Ca2TiSiO6 (Fm-3m) by HSE -> calculated bandgap energy 4.08 eV
TlMnSbI6 (P312) by HSE -> calculated bandgap energy 2.62 eV
Ba2HBr2F (P4/nmm), gap: HSE06, wavelength: 589, thickness: 500 by r2SCAN with independent particles and HSE06's gap -> polarization anisotropy of the absorption onset 0.64 eV, absorption coefficient at 589 nm 0.00 per μm, photovoltaic efficiency limit for an absorber thickness of 500 nm 0.0 %, IPA optical dielectric constant 3.34, Abbe number 33.7
sodium silver chloride (Na3AgCl6) (P2_1/c) by r2SCAN+rVV10 -> distance between the nearest silver and chlorine atoms 2.34 Å, distance between the nearest sodium and chlorine atoms 2.65 Å